Calculated properties

LDA gives HgCdSeTe (R3m, No. 160) a unit-cell volume (hexagonal axes) of 368.9 Å³ and a number of atoms in the cell of 12. r2SCAN gives Ba2GeN (Pnma, No. 62) a unit cell volume of 450.1 Å³ and a number of atoms in the cell of 16. HSE06 predicts that ordered Cs0.6Na0.4Cl (Immm, No. 71) has a unit-cell volume (20 atoms) of 652.8 Å³. rVV10 predicts that BaS2O6 (R3, No. 146) has a cell volume V (hexagonal axes, 27 atoms) of 530.1 Å³ and a volume per atom of 19.63 Å³. EAM (force field) predicts that Ni2Pd intermetallic (P2/m, No. 10) has a unit cell volume of 74.66 Å³, a number of atoms in the cell of 6 and a volume per atom of 12.44 Å³. r2SCAN+rVV10 gives the silver cadmium tin sulfide Ag2CdSnS4 (Pm, No. 6) a volume of the unit cell of 194.8 Å³ and a number of atoms in the cell of 8. CHGNet 0.3.0 (machine-learned potential) predicts that ErMnO3 (Pnma) has a unit cell volume of 230.6 Å³ and a number of formula units Z of 4. PET-OMAD-S (machine-learned potential) predicts that W2CTa (R-3m) has a unit-cell volume (hexagonal axes, 12 atoms) of 166.4 Å³. PBE gives ErHf4Mn5Sn5 intermetallic (R3m, No. 160) a cell volume (hexagonal axes) of 969.3 Å³ and a number of formula units Z of 3. LDA predicts that C15 Cr2Ti has a cell volume V (24 atoms) of 301.4 Å³. PBEsol gives TiV2Nb2Cr2 intermetallic (C2/m, No. 12) a conventional cell volume (Z = 2) of 198.7 Å³. MACE-MPA-0 (machine-learned potential) predicts that Zr3Si3N8 (C2) has a volume of the conventional unit cell of 340.7 Å³ and a number of atoms in the cell of 28.